According to rev-vdW-DF2, Hf$_3$TaS$_2$Se$_4$Te$_2$ (P3m1, #156) has a unit cell volume (Z = 2) of 587.7 Å³ and a volume per atom of 24.49 Å³.

According to PBE, IrSiO$_4$ (P$\bar{4}$2$_1$m, #113) has a unit cell volume of 113.5 Å³ and a number of atoms in the cell of 12.

According to PBE0, SrCaHf$_2$O$_6$ (Imm2, #44) has a unit cell volume of 265.8 Å³, a number of atoms in the cell of 20 and a volume per atom of 13.29 Å³.

According to r²SCAN, CsPdH$_3$ (P6$_3$/mmc, #194) has a unit cell volume of 181.1 Å³, a number of atoms in the cell of 10 and a volume per atom of 18.11 Å³.

At the HSE06 level, Ga$_4$SnSb$_2$Te (I$\bar{4}$2m, #121) shows a unit cell volume (Z = 2) of 472.5 Å³.

At the LDA level, YIrGa$_5$ (P4/mmm, #123) shows a unit cell volume (Z = 1) of 121.2 Å³ and a volume per atom of 17.32 Å³.

According to r²SCAN, Cu$_2$Zn (P$\bar{3}$m1, #164) has a unit cell volume (3 atoms) of 36.45 Å³ and a volume per atom of 12.15 Å³.

According to r2SCAN+rVV10, CsLu$_3$O$_5$ (P$\bar{6}$m2, #187) has a unit cell volume of 141.4 Å³ and a number of atoms in the cell of 9.

According to HSE06, Cd$_2$Mg$_3$ZnO$_6$ (P1, #1) has a unit cell volume (12 atoms) of 157.9 Å³.

According to MACE-MPA-0 (machine-learned potential), Mg$_6$GaAl$_3$O$_{12}$ (Cm, #8) has a unit cell volume of 488.4 Å³ and a number of atoms in the cell of 44.

According to PET-OMat-S (machine-learned potential), ThCr2Si2-type BaNi$_2$As$_2$ has a unit cell volume of 203.2 Å³, a number of atoms in the cell of 10 and a volume per atom of 20.32 Å³.

According to SevenNet-l3i5 (machine-learned potential), MgCdZn$_2$O$_4$ (P3m1, #156) has a unit cell volume of 107.6 Å³ and a number of formula units Z of 1.

According to HSEsol, Zr$_2$FeNiSb$_2$ (I$\bar{4}$2d, #122) has a unit cell volume (Z = 4) of 436.8 Å³.

According to r²SCAN, PdNiSi$_2$ (Pmn2$_1$, #31) has a unit cell volume of 107.4 Å³ and a number of formula units Z of 2.

According to r²SCAN, ZrTiGe$_2$N$_5$ (P3m1, #156) has a unit cell volume of 104.7 Å³ and a number of atoms in the cell of 9.

According to r²SCAN, SrIrIn$_6$ (Pmma, #51) has a unit cell volume (Z = 2) of 397.3 Å³ and a volume per atom of 24.83 Å³.

At the r²SCAN level, LaRu$_2$Ga$_2$B (P4/mmm, #123) shows a unit cell volume (6 atoms) of 99.18 Å³.

According to PET-OMAD-S (machine-learned potential), Sn8Ge3Pb5 (Pm) has a unit cell volume (Z = 1) of 549.4 Å³ and a volume per atom of 34.33 Å³.

At the HSE06 level, MoCr$_3$Al$_2$C$_2$ (P3m1, #156) shows a unit cell volume (8 atoms) of 90.22 Å³.

According to r²SCAN, La$_2$Sc (Cmcm, #63) has a unit cell volume of 398.6 Å³, a number of formula units Z of 4 and a volume per atom of 33.22 Å³.

According to MACE-MPA-0 (machine-learned potential), hexagonal dipalladium silicide has a unit cell volume (9 atoms) of 130.1 Å³ and a volume per atom of 14.46 Å³.

At the PET-OMat-S (machine-learned potential) level, MnFeNi (P3m1, #156) shows a unit cell volume (3 atoms) of 32.09 Å³.

At the r²SCAN level, Sc$_3$Bi (Pm$\bar{3}$m, #221) shows a unit cell volume (4 atoms) of 95.72 Å³ and a volume per atom of 23.93 Å³.

According to HSEsol, W$_3$Mo$_5$ (Fmmm, #69) has a unit cell volume of 489.7 Å³, a number of atoms in the cell of 32 and a volume per atom of 15.30 Å³.